Crystal  Symmetry  System  Functional  Remark  Result  measured
AgIrS₂  #164  -  HISS  -  volume 17.5 Å³ per atom  -
CaMn₂As₂  #164  +3% biaxial strain in the (0001) plane  PBEsol  not the ground state  lowest optical phonon at the zone centre (negative if imaginary) 91.78 cm⁻¹  -
RhAl₀.₇₅Mn₀.₂₅  #221  chemically disordered alloy  r2SCAN  -  formation energy -1.02 eV per atom  -
HfPdGe  #216  -  r2SCAN  -  net magnetic moment 0.00 μB per atom  -
nickel  #194  (10-11) slab, terminated by a half layer of Ni over Ni and Ni  r2SCAN  -  surface energy 2.31 J/m²  Ni (Fm-3m): mean surface energy = 1.82 J/m²
In₂GaAs₂Sb  #119  -  PBEsol  -  volume 28.3 Å³ per atom  -
PdNi₂InSb  #156  at 7.5 GPa  MACE-MPA-0 (machine-learned potential)  without LO-TO splitting  highest zone-center phonon frequency 271 cm⁻¹  -
AgNi2F6  P42/mnm  -  r2SCAN+U  -  density 5.14 g/cm³  -
CaPd₈Zn₄  #139  -  r2SCAN  -  nearest neighbours (Pd–Zn) 2.56 Å; nearest neighbours (Ca–Pd) 3.01 Å  -
Sc₅ZrZn₃  #193  -  r2SCAN  -  field gradient Vzz (Zr) -5.15 ×10²¹ V/m²; field gradient's asymmetry (Zr) 0.06; quadrupole coupling size (Zr) 21.9 MHz; highest NQR line (Zr) 6.57 MHz; field gradient Vzz (Zn) -0.53 ×10²¹ V/m²; field gradient's asymmetry (Zn) 0.22  -
Mg₂ZnAsN  #123  -  r2SCAN  -  mean Bader charge (Mg) 1.68 e; mean Bader charge (Zn) 0.82 e; mean Bader charge (As) -2.06 e; mean Bader charge (N) -2.12 e  -
tantalum trichloride  #12  -  AM05  it relaxed far from the starting structure  net magnetic moment 0.00 μB per atom  -
Sr₂Sc₂(B₂O₅)(BO₃)₂  #2  Sr-on-Sc antisite (SrSc), in the growth that favours it most  r2SCAN with HSE06 band edges  further charges may be stable  formation energy with Fermi level at valence band top (charge 0) 2.00 eV; formation energy with Fermi level at valence band top (charge -1) 3.57 eV  -
hafnium diselenide  #14  -  r2SCAN  -  lowest optical phonon at the zone centre (negative if imaginary) 51.59 cm⁻¹  -
VRh₆Pt₅  #65  -  r2SCAN  -  mean Bader charge (V) 1.37 e; mean Bader charge (Rh) 0.03 e; mean Bader charge (Pt) -0.31 e  -
P63/mmc C(0001) on C2/m In2Si2O7(110)  -  -  r2SCAN+rVV10 with HSE06 band edges  this method failed a lab check: a barrier's change between two metals on one substrate  electron barrier 0.68 eV; hole barrier 4.10 eV  -
CuRbC2  P42/mmc, no. 131  K incorporated on the Rb sublattice, 1 of 8 replaced  r2SCAN  -  substitution energy 0.03 eV  -
Rb₂CrBr₄Cl₂  #67  -  r2SCAN+U+rVV10  -  energy above hull 66 meV/atom; density 3.95 g/cm³  -
YMgNi  #51  -  r2SCAN  -  interband ε2 (0.5 eV) 102; interband ε2 (0.75 eV) 61; interband ε2 (1 eV) 33; interband ε2 (1.25 eV) 24; interband ε2 (1.5 eV) 21; interband ε2 (2 eV) 16  -
Cu₂RhO₂F  #62  -  r2SCAN  -  density 6.31 g/cm³; energy above competing phases 54 meV/atom; cohesive energy 4.24 eV/atom  -
titanium(III) sulfide  #11  -  r2SCAN+rVV10  -  density 3.62 g/cm³; cohesive energy 5.46 eV/atom; states at Fermi level 0.327 per eV per atom  Ti2S3 (hexagonal): density = 3.56 g/cm³
Y₃Ag₅Al₆  #71  -  r2SCAN  -  reflectance (450 nm) 52 %; reflectance (550 nm) 58 %; reflectance (633 nm) 62 %; reflectance (650 nm) 62 %  -
lithium hexatitanate  #12  O interstitial (Oᵢ), in the growth that favours it most  r2SCAN with HSE06 band edges  -  formation energy with Fermi level in mid gap 1.93 eV  -
Al₃BC₃  #185  at 300 K  r2SCAN  -  frequency below which heat is carried (50%) 95 cm-1; frequency below which heat is carried (90%) 226 cm-1  -
zinc-blende germanium carbide  -  -  PET-MAD-S 1.6 (machine-learned potential)  -  energy relative to the R3m structure -5.37 meV/atom  -
NbO2  P21/c  (100) surface, ending in O over Nb  r2SCAN  -  tensile surface stress averaged over directions 0.5 N/m  -
P4/mcc TaTe4(100) on P4/mmm NbRu(110)  -  -  r2SCAN+rVV10  -  work of separation 1.99 J/m²; shortest distance across 2.58 Å; contact potential 0.326 eV  -
SrPd₂As₂  #139  on the lattice of SrCo2As2  PET-OMat-S (machine-learned potential)  -  lowest optical phonon at the zone centre (negative if imaginary) 58.18 cm⁻¹  -
BeAs₂  #14  at 300 K  r2SCAN  -  lattice thermal conductivity (a) 32 W/(m K); lattice thermal conductivity (b) 39 W/(m K); lattice thermal conductivity (c) 55 W/(m K)  -
Na2SmSbS4  P2/m  -  HSE06  4f levels left out  calculated least direct gap 2.28 eV; calculated band gap with spin-orbit coupling 1.95 eV; calculated least direct gap with spin-orbit coupling 2.23 eV  -
W2Se3Te  P-6m2  -  LDA  -  calculated smallest direct gap 0.780 eV  -
NbRuCu  I4mm  -  PET-MAD-S 1.6 (machine-learned potential)  -  shear modulus (Hill average) 68.80 GPa; Young's modulus (Hill average) 184.1 GPa; elastic constant C11 243.8 GPa; elastic constant C12 196.7 GPa; elastic constant C13 137.2 GPa; elastic constant C33 275.5 GPa  -